Computed values

Zn$_{3}$Ag$_{2}$Hf (space group P4/mmm) | r2SCAN | interband ε2 (3 eV): 9.1 | interband ε2 (5 eV): 5.7
SnRaNa$_{2}$ (space group Pmmn) | r2SCAN | states at Fermi level with spin-orbit coupling: 0.03 per eV per atom
Ba2RhAg (space group Amm2) | r2SCAN | field gradient Vzz (Rh): 3.58 ×10²¹ V/m² | field gradient's asymmetry (Rh): 0.68 | field gradient Vzz (Ag): -10.7 ×10²¹ V/m² | field gradient's asymmetry (Ag): 0.95
V$_{2}$Zn$_{2}$BaO$_{8}$ (space group R-3) | HSE06 | theoretical least direct gap: 4.75 eV | theoretical band gap with spin-orbit coupling: 4.69 eV
PbB$_{2}$O$_{3}$F$_{2}$ (space group P31m) | r2SCAN | strongest infrared line: 939 cm-1 | strongest infrared line's intensity: 2474 km/mol | total infrared intensity: 6676 km/mol | highest polar longitudinal frequency: 1143 cm-1
C$_{30}$H$_{40}$S$_{2}$ (space group P-1) | r²SCAN+rVV10 | hole mass (at 5° from b): 1.0 m_e | hole mass (at 5° from a): 9.4 m_e
CuPO$_{3}$ (space group R-3) | r2SCAN | electron density of states mass: 0.95 m_e | effective density of conduction states at 300 K: 2.3e+19 per cm³ | distance to the next conduction band: 0.67 eV | hole mass: 29 m_e | hole density of states mass: 25 m_e | effective density of valence states at 300 K: 3.2e+21 per cm³
ThLi$_{2}$GeSe$_{2}$S$_{2}$ (space group P2/m) | revTPSS | mean electron mass: 0.63 electron masses